Computed values

| Formula | Space group | System | Method | Result |
|---|---|---|---|---|
| AgAu$_{3}$Zn$_{2}$ | Cmmm | (110) surface plane, terminated by a half layer of Ag, with Au beneath | r²SCAN | shift of the outer Ag atoms toward the vacuum, relative to the slab midplane -0.20 Å |
| Bi$_{3}$ScO$_{6}$ | R$\bar{3}$ | (10$\bar{1}$0) surface plane, Bi-terminated, with Bi, O (out of 3 O), O, 2 O (out of 3 O) and BiO beneath | r²SCAN | shift of the outer Bi atoms toward the vacuum, relative to the slab midplane -0.30 Å |
| celestite (strontium sulfate) | - | (100) surface plane, O-terminated, with S, 2 O and Sr beneath | r²SCAN | shift of the outer O atoms toward the vacuum, relative to the slab midplane 0.18 Å |
| hexagonal perovskite Ba$_{3}$LaRu$_{2}$O$_{9}$ | - | (0001) surface plane, terminated by a half layer of La, with 3 O beneath | r²SCAN | shift of the outer La atoms toward the vacuum, relative to the slab midplane -0.16 Å |
| Ga$_{4}$Sb$_{3}$As | P$\bar{4}$3m | (210) surface plane, terminated by a half layer of SbAs, with Ga beneath | r2SCAN+rVV10 | shift of the outer Sb atoms toward the vacuum, relative to the slab midplane -0.03 Å; shift of the outer As atoms toward the vacuum, relative to the slab midplane -0.24 Å |
| MnZr$_{2}$Se$_{4}$ | C2/m | (201) surface plane, Se-terminated, with Zr beneath | r²SCAN | shift of the outer Se atoms toward the vacuum, relative to the slab midplane 0.04 Å |
| NbBe2 | Fd-3m | (100) surface, ending in half a plane of Nb over 2 Be | r²SCAN | shift of the outer Nb atoms toward the vacuum, relative to the slab midplane -0.25 Å |
| NiZnSb | F$\bar{4}$3m | (110) surface plane, terminated by a half layer of NiZnSb, with NiZnSb beneath | r²SCAN | shift of the outer Ni atoms toward the vacuum, relative to the slab midplane -0.21 Å; shift of the outer Zn atoms toward the vacuum, relative to the slab midplane -0.42 Å; shift of the outer Sb atoms toward the vacuum, relative to the slab midplane 0.07 Å |
| cesium bis(fluorosulfonyl)amide | P2$_{1}$/c | (10$\bar{1}$) surface plane, O-terminated, with N beneath | r²SCAN | shift of the outer O atoms toward the vacuum, relative to the slab midplane -0.23 Å |
| Zr$_{3}$WN$_{6}$ | Cmc2$_{1}$ | (010) surface plane, terminated by 2 N, with N beneath | r²SCAN | shift of the outer N atoms toward the vacuum, relative to the slab midplane -0.29 Å |
| ZrPtAl | P-62m | (10-10) surface, ending in Zr over Pt | r²SCAN | shift of the outer Zr atoms toward the vacuum, relative to the slab midplane -0.23 Å |
| CsCu$_{2}$Sc$_{3}$Te$_{6}$ | C2/m | (20$\bar{1}$) surface plane, terminated by a half layer of Cs, with Te beneath | r2SCAN+rVV10 | shift of the outer Cs atoms toward the vacuum, relative to the slab midplane -0.53 Å |